DFT results

Compound; Symmetry; Case; Method; Result
Zr2Nb; P-3m1; (01-12) surface; DFT-r2SCAN; vacuum work function 3.5 eV
CaTaN₂; R3̄m, #166; -; DFT-r2SCAN; "density of states at the Fermi level with spin-orbit coupling 0.31 per eV per atom; cohesive energy per atom with spin-orbit coupling (SOC) 6.22 eV atom⁻¹"